MgZnSi2As4 in I-4 | r2SCAN meta-GGA | highest polar longitudinal frequency: 408 cm-1
MnGeTeO₆ in P312, no. 149 | r2SCAN+U and HSE06 | highest polar longitudinal frequency: 746 cm-1
Er₂Cu(SO₄)₂(TeO₃)₂ in P1̄, no. 2 | r2SCAN and HSE06 | highest polar longitudinal frequency: 1252 cm-1
MgPtF₆ in R3̄, no. 148 | r2SCAN meta-GGA | highest polar longitudinal frequency: 669 cm-1
MgCoSiO₄ in Pnma, no. 62 | r2SCAN+U and HSE06 | highest polar longitudinal frequency: 1063 cm-1
Sr5CaSe6 in C2/m | r2SCAN and r2SCAN+rVV10 | highest polar longitudinal frequency: 220 cm-1
Nd₃MnGaS₇ in P6₃, no. 173 | r2SCAN and HSE06 | highest polar longitudinal frequency: 396 cm-1
PrSbO4 in P21/c | r2SCAN meta-GGA | highest polar longitudinal frequency: 773 cm-1
BiAsO4 in I41/a | r2SCAN meta-GGA | highest polar longitudinal frequency: 861 cm-1
ordered Mg₀.₅Cd₀.₅O in I4̄2d, no. 122 | r2SCAN meta-GGA | highest polar longitudinal frequency: 624 cm-1
SrHfO3 in P4/mbm | r2SCAN meta-GGA | highest polar longitudinal frequency: 733 cm-1
Rb₂LiVS₄ in Fddd, no. 70 | r2SCAN and r2SCAN+rVV10 | highest polar longitudinal frequency: 524 cm-1
RbAsF₆ (rubidium hexafluoroarsenate) in R3̄, no. 148 | r2SCAN meta-GGA | highest polar longitudinal frequency: 729 cm-1
Mg₂ZnO₃ in Cc, no. 9 | r2SCAN meta-GGA | highest polar longitudinal frequency: 680 cm-1
Li2VO2(PO4) in Pna21 | r2SCAN meta-GGA | highest polar longitudinal frequency: 1180 cm-1
K3SiF7 in P4/mbm | r2SCAN meta-GGA | highest polar longitudinal frequency: 800 cm-1
Mg(H₂PO₄)₂·2H₂O in P2₁/c, no. 14 | r2SCAN and r2SCAN+rVV10 | highest polar longitudinal frequency: 3430 cm-1
CaMnF₅ in C2/c, no. 15 | r2SCAN+U and HSE06 | highest polar longitudinal frequency: 731 cm-1
Sr₃CoN₃ in P6₃/m, no. 176 | r2SCAN+U and HSE06 | highest polar longitudinal frequency: 655 cm-1
CaNi₂O₄ in P2/c, no. 13 | r2SCAN+U and HSE06 | highest polar longitudinal frequency: 687 cm-1
EuAu₃(CN)₆·3H₂O in P6₃/mcm, no. 193 | PBEsol+U | highest polar longitudinal frequency: 3541 cm-1
Rb2AgI3 in Pnma | r2SCAN and r2SCAN+rVV10 | highest polar longitudinal frequency: 121 cm-1
CaNiVO(PO4)2 in Pnma | r2SCAN+U and HSE06 | highest polar longitudinal frequency: 1251 cm-1
ZrNbO₄ in I4₁md, no. 109 | PBEsol+U | highest polar longitudinal frequency: 763 cm-1
Rb2PrCl5 in Pnma | r2SCAN and r2SCAN+rVV10 | highest polar longitudinal frequency: 257 cm-1
SmSF in P4/nmm, no. 129 | r2SCAN meta-GGA | highest polar longitudinal frequency: 417 cm-1
Ba₄In₂Te₂Se₅ in P4/mbm, no. 127 | r2SCAN and r2SCAN+rVV10 | highest polar longitudinal frequency: 239 cm-1
ordered YAgSe₁.₅S₀.₅ in Cm, no. 8 | r2SCAN meta-GGA | highest polar longitudinal frequency: 300 cm-1
LuNbO₄ (lutetium niobate) in P2/c, no. 13 | r2SCAN meta-GGA | highest polar longitudinal frequency: 842 cm-1
Cs₂Mg(H₂P₂O₇)₂·2H₂O in P1̄, no. 2 | r2SCAN meta-GGA | highest polar longitudinal frequency: 3554 cm-1
MnGa₂TeS₃ in P1, no. 1 | r2SCAN and HSE06 | highest polar longitudinal frequency: 374 cm-1
CsGa(SeO₃)₂ in C2/m, no. 12 | r2SCAN meta-GGA | highest polar longitudinal frequency: 855 cm-1